PbMgF4 (lead magnesium fluoride) (space group Cmcm) by rev-vdW-DF2 -> mean electron effective mass 0.74 electron masses
LiYbW2O8 (lithium ytterbium tungsten oxide) (space group P2/c) by DFT-r2SCAN -> mean electron effective mass 42.00 electron masses
Li4Am(BO3)2 (space group P42/mnm) by DFT-r2SCAN -> mean electron effective mass 0.60 electron masses
Ge2BrF4 (space group C2) by r2SCAN+rVV10 -> mean electron effective mass 0.79 electron masses
cobalt thiogallate (CoGa2S4) (space group I-42m) by DFT-r2SCAN -> mean electron effective mass 3.00 electron masses
double perovskite tricalcium tungstate, +1% biaxial strain in the (100) plane by DFT-r2SCAN -> mean electron effective mass 1.18 electron masses
NaSO2 (space group P2/c) by DFT-r2SCAN -> mean electron effective mass 1.90 electron masses
Rb2Na3Br5 (rubidium sodium bromide) (space group C2/m) by r2SCAN+rVV10 -> mean electron effective mass 0.37 electron masses